Simulation summary

crystal; space group; functional; result
Fr2NaAgS2; C2/m; PET-MAD-S 1.6+D3(BJ) (machine-learned potential); unit cell volume (Z = 2) 413.3 Å³
Ca2FeO4; I4/mmm; r2SCAN+U; unit cell volume (14 atoms) 166.2 Å³
GaTaC2; #186; PBEsol; unit cell volume (8 atoms) 107.1 Å³
MgIrZn; #107; LDA; unit cell volume (6 atoms) 85.77 Å³
CdAl2SeTe3; #1; HISS+SOC; "unit cell volume (7 atoms) 216.4 Å³; volume per atom 30.92 Å³"
Al3InGe4O14; #166; PBEsol; unit cell volume (hexagonal axes, 66 atoms) 634.7 Å³
KScBr4; C2/c; r²SCAN; "unit cell volume (24 atoms) 859.9 Å³; volume per atom 35.83 Å³"
CaIrS2O; #63; MACE-MPA-0+D3(BJ) (machine-learned potential); "unit cell volume 320.1 Å³; number of atoms in the cell 20; volume per atom 16.01 Å³"
Na2O2; #189; LAK; "unit cell volume 143.0 Å³; number of formula units Z 3"
InNiO2; #12; HSE06; "unit cell volume 96.46 Å³; number of atoms in the cell 8; volume per atom 12.06 Å³"
ScPtSn; #216; PBEsol; unit cell volume (12 atoms) 254.6 Å³
NaGeBiTe3; #156; PBEsol; unit cell volume (Z = 1) 179.9 Å³